Computed values

Ga-site Be (BeGa) in zinc-blende GaAs was studied in HSE06 (remark: shallow levels aren't counted), where its charge state stable across the entire band gap equals -1 e.
Interstitial H (H$_{i}$) in rutile GeO$_2$ was studied in HSE06 (remark: shallow levels aren't counted), where its charge state stable across the entire band gap equals 1 e.
Within HSE06, Cd-site Na (NaCd) in sphalerite-type CdTe (remark: shallow levels aren't counted) is found to have a charge state stable across the entire band gap of -1 e.
Within HSE06, Si on Ga's site next to Si on Ga's site in wurtzite GaN [P63mc] (remark: shallow levels aren't counted) is found to have a charge state stable across the entire band gap of 2 e.
Within HSE06, interstitial H (H$_{i}$) in zincite (ZnO) (remark: shallow levels aren't counted) is found to have a charge state stable across the entire band gap of 1 e.
The complex formed by Si-site Al and Si-site P (AlSi–PSi) in 4H-SiC was studied in HSE06 (remark: shallow levels aren't counted), where its charge state stable across the entire band gap equals 0 e.